DFT results

crystal; space group; theory; remark; result
Mg2HgCdS4; I-42m; PBEsol; -; magnetic moment per formula unit 0.00 μB
BaCo2Cr2O8; R-3; PBE+U; another spin order may be lower; total magnetic moment 4.00 μB/formula unit
TiIF3; Cmcm; r2SCAN+D4; -; magnetic moment 0.00 μB/formula unit
MnU2O2Te2; P-4m2; r2SCAN; -; magnetic moment 0.00 μB per formula unit
CoPdCu2N; P4/mmm; SCAN+rVV10; another spin order may be lower; net moment 1.69 μB/formula unit
Pd5PbSi; P4/mmm; r2SCAN; -; magnetic moment 0.00 μB per formula unit
BaMg2Ir2; I4/mmm; r2SCAN; -; total magnetization per formula unit 0.00 μ_B
Ba8GaFe3Se4; Cm; PBEsol; another spin order may be lower; magnetic moment per formula unit 5.31 μB
YHfN2; Fd-3m; r2SCAN; -; magnetic moment per formula unit 0.00 μB
MnFe2Pd3Ni6; Pmm2; vdW-DF-C09; another spin order may be lower; magnetic moment per formula unit 14.17 μB
molybdenum monoboride; Pnma; r2SCAN; -; magnetic moment per formula unit 0.00 μB
HfZr5C5; C2/m; r2SCAN; -; magnetic moment 0.00 μB/formula unit
ZnSO4; I-4; r2SCAN+rVV10; -; magnetic moment 0.00 μB per formula unit
Li5IrO4; C2/m; PBEsol; other calculations of this phase find no net moment; net magnetic moment 2.0 μB/formula unit
BaPdAl2O5; Cmcm; HSE06; -; magnetic moment 0.00 μB per formula unit
KBa2Ta3O10; I4mm; r2SCAN; -; net magnetic moment 0.00 μB/formula unit